Calculated properties

Rb3BiO3 [P213]
functional: r²SCAN
remark: signs depend on the cell's orientation
piezoelectric strain coefficient (d14): 9.6 pC/N

Na₃PtGa₃O₈ [#166]
functional: r²SCAN
field gradient Vzz (Na): -1.03 ×10²¹ V/m²
field gradient's asymmetry (Na): 0.41
quadrupole coupling size (Na): 2.59 MHz
highest NQR line (Na): 1.33 MHz
field gradient Vzz (Ga): 3.08 ×10²¹ V/m²
field gradient's asymmetry (Ga): 0.25

Hf₂Ti₃Zn₃ [#47]
functional: r²SCAN
plasma frequency: 2.57 eV
rms Fermi velocity: 2.70 ×10⁵ m/s
resistivity times mean free path: 21.7 ×10⁻¹⁶ Ω m²
lowest plasma frequency: 1.78 eV
highest plasma frequency: 2.95 eV
resistivity times mean free path along best axis: 17.6 ×10⁻¹⁶ Ω m²

Y2FeAlC [P4/mmm]
functional: r²SCAN
field gradient Vzz (Y): -14.3 ×10²¹ V/m²
field gradient's asymmetry (Y): 0.35
field gradient Vzz (Fe): -10.0 ×10²¹ V/m²
field gradient's asymmetry (Fe): 0.00
field gradient Vzz (Al): 0.19 ×10²¹ V/m²
field gradient's asymmetry (Al): 0.00

TiRh₂Al₅ [#10]
functional: HSE12s
density of states within about 0.2 eV of the Fermi level: 0.351 states/eV per atom

Sc₆Pt₅Ge [#10]
functional: r²SCAN
elastic constant (C11): 181 GPa
elastic constant (C12): 128 GPa
elastic constant (C13): 109 GPa
elastic constant (C22): 151 GPa
elastic constant (C23): 107 GPa
elastic constant (C33): 202 GPa

Np₂BrF₆ [#12]
functional: r²SCAN
hole mass (along b): 16 m_e
hole mass (at 20° from [101]): 17 m_e

CePtSi [#109], at 1.5 GPa
functional: SevenNet-0 (machine-learned potential)
volume: 20.7 Å³ per atom

Y₃Pd₃Ga₈ [#71]
functional: r²SCAN
states at the Fermi level: 0.37 per eV per atom

Au₃SnP₇ [#11]
functional: r²SCAN
elastic constant (C44): 43.6 GPa
elastic constant (C55): 39.3 GPa
elastic constant (C66): 58.5 GPa
elastic constant (C15): 17.4 GPa
elastic constant (C25): -14.4 GPa
elastic constant (C35): 3.2 GPa

Ba₂PdPtH₈ [#12]
functional: r²SCAN
mean distance from Ba to its 12 nearest neighbours: 2.864 Å

YTa₄C₄ [#87]
functional: r²SCAN
plasma frequency: 4.19 eV
rms Fermi velocity: 6.41 ×10⁵ m/s
resistivity times mean free path: 18.9 ×10⁻¹⁶ Ω m²
lowest plasma frequency: 3.25 eV
highest plasma frequency: 5.62 eV
resistivity times mean free path along best axis: 11.3 ×10⁻¹⁶ Ω m²

Na₂TeCl₅ [#63]
functional: r²SCAN+rVV10
volume: 28.8 Å³ per atom

MgAg2Zn4 [Cm]
functional: r²SCAN
mean Bader basin volume (Mg): 6.2 Å³
mean Bader basin volume (Ag): 21.7 Å³
mean Bader basin volume (Zn): 15.6 Å³

C₂H₁₀N₂O₈P₂Zn₂ [#15]
functional: r²SCAN+rVV10
bulk over shear modulus: 1.75
longitudinal sound speed: 4.94 km/s
transverse sound speed: 2.81 km/s
mean sound speed: 3.13 km/s
Debye temperature: 447 K
minimum lattice thermal conductivity: 1.4 W/(m K)

Heusler Co₂FeSi, In dopant on a Fe site, 1 out of 8
functional: HSEsol
density of states within about 0.4 eV of the Fermi level: 0.118 states/eV per atom
spin polarisation near the Fermi level: 96.60 %
net spin moment of the cell: 43 μB
largest spin moment on one atom: 3.286 μB